Simulation summary

Within vdW-DF2, CaMg2Ir (Cmcm) is found to have a unit cell volume (16 atoms) of 368.9 Å³.

Within DFT-PBEsol, Cd2TeSe (P-4m2) is found to have a unit cell volume of 124.6 Å³ and a number of formula units Z of 1.

Within optB88-vdW, romarchite (SnO) is found to have a unit cell volume (4 atoms) of 75.50 Å³ and a volume per atom of 18.88 Å³.

Sr2ZrTiO6 (P4mm) was studied in DFT-PBE, where its unit cell volume equals 135.9 Å³ and its number of atoms in the cell equals 10.

WPd7 (I4/mmm) was studied in DFT-r2SCAN, where its unit cell volume equals 238.4 Å³, its number of atoms in the cell equals 16 and its volume per atom equals 14.90 Å³.

Ni2MnF6 (P312) was studied in DFT-PBE, where its unit cell volume equals 106.4 Å³ and its number of formula units Z equals 1.

Within PBE+U, Sr2HfTiO6 (P4mm) (remark: doubtful) is found to have a unit cell volume of 133.8 Å³, a number of formula units Z of 1 and a volume per atom of 13.38 Å³.

1T-NbTe2 was studied in vdW-DF2, where its unit cell volume (3 atoms) equals 94.17 Å³.

Within DFT-r2SCAN, SrRh3Sn2 (P6/mmm) is found to have a unit cell volume (6 atoms) of 122.1 Å³.

Tl2MnGeTe4 (I-42m) was studied in DFT-r2SCAN, where its unit cell volume (16 atoms) equals 514.9 Å³.

InSn (P21/m) was studied in DFT-r2SCAN, where its unit cell volume equals 108.7 Å³ and its number of atoms in the cell equals 4.

Ag was studied in DFT-r2SCAN, where its unit cell volume equals 69.26 Å³ and its number of atoms in the cell equals 4.

Si2CGe (R3m) was studied in DFT-PBEsol, where its unit cell volume (hexagonal axes) equals 356.0 Å³ and its number of formula units Z equals 6.

Sr6ZrO8 (Fm-3m) was studied in PET-OMAD-S (machine-learned potential), where its unit cell volume (Z = 4) equals 1022 Å³.

LaPd5Ge3 (Cmcm) was studied in DFT-r2SCAN, where its unit cell volume (36 atoms) equals 652.0 Å³.

Within HSE06+D3, In4Se3 (Pnnm) is found to have a unit cell volume (Z = 4) of 740.9 Å³.

P2S3 (P21/c) was studied in r2SCAN+D3(BJ), where its unit cell volume (20 atoms) equals 451.9 Å³.

Within DFT-HSE06, CuZnAlSe3 (Cm) is found to have a unit cell volume (Z = 2) of 268.6 Å³.

Cs4IrS4 (C2/m) was studied in r2SCAN+D3(BJ) (remark: not the ground state), where its unit cell volume equals 625.5 Å³ and its number of atoms in the cell equals 18.

Within DFT-r2SCAN, BaAuIn3 (I4mm) is found to have a unit cell volume of 278.5 Å³ and a number of atoms in the cell of 10.

Within SevenNet-l3i5 (machine-learned potential), MgSc2O (R-3m) is found to have a unit cell volume (hexagonal axes, 12 atoms) of 207.4 Å³ and a volume per atom of 17.28 Å³.

CdSn3 (I4/mmm) was studied in DFT-PBEsol, where its unit cell volume (8 atoms) equals 203.7 Å³.

Within r2SCAN-L, MgLa2TlN (P4/mmm) is found to have a unit cell volume (Z = 1) of 119.4 Å³ and a volume per atom of 23.87 Å³.

TaCoSi (P-62m) was studied in r2SCAN+rVV10, where its unit cell volume (9 atoms) equals 117.8 Å³.

Eu2Ag2Al (Immm) was studied in DFT-HSE06, where its unit cell volume equals 268.5 Å³ and its number of formula units Z equals 2.

Within DFT (LDA), In4C2Ge (R3m) is found to have a unit cell volume (hexagonal axes, 21 atoms) of 410.7 Å³.

UAgSb2 (P4/nmm) was studied in DFT-HSE06, where its unit cell volume (8 atoms) equals 201.7 Å³.

Within DFT-PBEsol, ZrHf2NbSi4 (Pmmm) is found to have a unit cell volume of 134.0 Å³ and a number of formula units Z of 1.

Ti3Sn5O16 (C2) was studied in DFT-r2SCAN, where its unit cell volume (Z = 2) equals 544.0 Å³.

Ba4SbAsBr2 (I-4m2) was studied in DFT-PBEsol, where its unit cell volume (16 atoms) equals 620.5 Å³.

Within DFT-r2SCAN, SrIrCuZn (R3m) is found to have a unit cell volume (hexagonal axes) of 254.5 Å³ and a number of formula units Z of 3.

RaCu2TiS4 (P2221) was studied in r2SCAN+rVV10, where its unit cell volume (16 atoms) equals 388.2 Å³.